Compound	Symmetry	System	Method	Linear specific heat coefficient γ [mJ/(mol K²)]	observed
PdNiO2	R-3m, No. 166	(0001)-plane biaxial strain: -0.5%	PBEsol+DMFT	25.508	-
gamma-Nb4N3	I4/mmm, No. 139	+1.5% uniaxial strain parallel to [110]	PBEsol+DMFT	8.127	-
Zr2TiGa3	P4/mmm	-	PBEsol+DMFT	13.884	-
2H-NbSe2	P63/mmc, No. 194	+1.5% uniaxial strain parallel to [1-100]	PBEsol+DMFT	8.736	unstrained NbSe2 (P63/mmc): Sommerfeld coefficient 20.49 mJ/(mol K²)
Ni2AuIn	Fm-3m	-	PBEsol+DMFT	7.752	-
CrFe4Ir4	I4/mmm, No. 139	-	PBEsol+DMFT	104.13	-
Ca2Pt2CoNiP4	C222, No. 21	-	PBEsol+DMFT	34.22	-
BaTiSe3	P4mm, No. 99	-	PBEsol+DMFT	1.620	-
Ti2NiAl8	P4/mmm, No. 123	at the lattice parameters of Zr2NiAl8	PBEsol+DMFT	17.45	-
Zr2MoGe2	P4/mbm	+2% biaxial strain in the (100) plane	PBEsol+DMFT	3.590	-
FeCu2Ga	P4/mmm	-	PBEsol+DMFT	63.80	-
NiVO4	Imma, No. 74	(001)-plane biaxial strain: +2.4%	PBEsol+DMFT	24.924	-
Ta2AgPdAl2	C2/m, No. 12	-	PBEsol+DMFT	8.700	-
Fe3Pt	Pmmn, No. 59	-	PBEsol+DMFT	40.20	-
Co5In2Ni	R3m, No. 160	(10-10)-plane biaxial strain: +2%	PBEsol+DMFT	168.24	-
CaCoAuSiGe	P-4m2, No. 115	superlattice with 2/2 periodicity	PBEsol+DMFT	23.305	-
CoIrAg	I4mm	-	PBEsol+DMFT	23.361	-
LaPd2Au2Ag	Imm2, No. 44	-	PBEsol+DMFT	3.018	-
TiSi	Fm-3m, No. 225	-	PBEsol+DMFT	1.344	-
RuCo4Al5	Cmmm, No. 65	-	PBEsol+DMFT	7.77	-
LaCo12	I4/mmm, No. 139	-	PBEsol+DMFT	286.4	-
TiCoCu	I4mm, No. 107	-	PBEsol+DMFT	11.004	-
NbWAu8	P4/m, No. 83	-	PBEsol+DMFT	32.60	-